First-principles data

Crystal & Space group & System & Method & Result \\
\hline
Y2Ir3Si5 & Ibam & neutral Y vacancy, Y-rich & DFT-r2SCAN & unrelaxed formation energy 5.05 eV; change of net moment 0.0 μB \\
Heusler Cu2TiAl & - & neutral point defect Vac_Cu, copper chemical potential at its upper limit & DFT-r2SCAN & unrelaxed formation energy 1.06 eV; change of net moment 0.0 μB \\
Ba2 Mg1 O6 U1 & Fm-3m & neutral point defect Vac_O, oxygen chemical potential at its upper limit & DFT-r2SCAN & unrelaxed formation energy 5.33 eV; change of net moment 2 μB \\
weberite-type Ag2MgGaF7 & - & neutral point defect Vac_Ga, gallium chemical potential at its upper limit & DFT-r2SCAN & unrelaxed formation energy 13.30 eV \\
CaSi2B2O8 & Pnma & neutral O vacancy, site 4c at 0.49 0.25 0.84, O-rich & DFT-r2SCAN & unrelaxed formation energy 6.62 eV; change of net moment 0.0 μB \\
Ag1 P2 S6 Sc1 & P-31c & neutral point defect Vac_Ag, silver chemical potential at its upper limit & r²SCAN+rVV10 & unrelaxed formation energy 1.33 eV; change of net moment 0.9 μB \\
Co1 Cr1 P1 & Pnma & neutral point defect Vac_P, phosphorus chemical potential at its upper limit & DFT-r2SCAN & unrelaxed formation energy 3.95 eV; change of net moment 0.7 μB \\
ErIrGa & Pnma & neutral Ir vacancy, Ir-rich & DFT-r2SCAN & unrelaxed formation energy 2.19 eV; change of net moment without 4f moments 0.0 μB \\
K1 O8 Pr1 S2 & P-1 & neutral point defect Vac_K, potassium chemical potential at its upper limit & DFT-r2SCAN & unrelaxed formation energy 6.60 eV; change of net moment without 4f moments 1 μB \\
Lu6 O12 W1 & R-3 & neutral point defect Vac_W, tungsten chemical potential at its upper limit & DFT-r2SCAN & unrelaxed formation energy 19.16 eV; change of net moment 2 μB \\
Mn2 N1 Ti4 & Fd-3m & neutral point defect Vac_N, nitrogen chemical potential at its upper limit & DFT-r2SCAN & unrelaxed formation energy 4.36 eV; change of net moment -1.5 μB \\
AgHg2AlS4 & I-42m & neutral Al vacancy, Al-rich & DFT-r2SCAN & unrelaxed formation energy 6.71 eV; change of net moment 1 μB \\
BiScO3 & C2/c & neutral O vacancy, site 8f at 0.15 0.03 0.83, O-rich & DFT-r2SCAN & unrelaxed formation energy 5.07 eV; change of net moment 0.0 μB \\
hollandite BaRu6O12 & P4/n & neutral point defect Vac_Ba, 2c site (0.25, 0.25, 0.71), under Ba-rich conditions & DFT-r2SCAN & unrelaxed formation energy 7.12 eV; change of net moment 0.0 μB \\
delafossite AgScO2 & - & neutral point defect Vac_Sc, scandium chemical potential at its upper limit & DFT-r2SCAN & unrelaxed formation energy 14.37 eV \\
wurtz-stannite Cu2MgSiSe4 & - & neutral point defect Vac_Si, silicon chemical potential at its upper limit & DFT-r2SCAN & unrelaxed formation energy 3.77 eV \\
Fe4 La1 P12 & Im-3 & neutral point defect Vac_Fe, iron chemical potential at its upper limit & DFT-r2SCAN & unrelaxed formation energy 3.51 eV; change of net moment 0.0 μB \\
Ta2 Te1 & P4/nmm & neutral point defect Vac_Ta, 2c site (0.25, 0.25, 0.79), under Ta-rich conditions & r²SCAN+rVV10 & unrelaxed formation energy 1.68 eV; change of net moment 0.0 μB \\
C2 Hf3 S2 Sc1 & P3m1 & neutral point defect Vac_C, 1c position, (x, y, z) = (2/3, 1/3, 0.9), carbon-rich regime & DFT-r2SCAN & unrelaxed formation energy 3.34 eV; change of net moment 0.0 μB \\
Ni1 Pd3 Si4 & P21/m & neutral point defect Vac_Pd, Wyckoff 2e, x = 0.01, y = 0.25, z = 0.66, palladium-rich growth conditions & DFT-r2SCAN & unrelaxed formation energy 2.55 eV; change of net moment 0.0 μB \\
ZrTaN & P4/nmm & neutral N vacancy, N-rich & DFT-r2SCAN & unrelaxed formation energy 3.99 eV; change of net moment 0.0 μB \\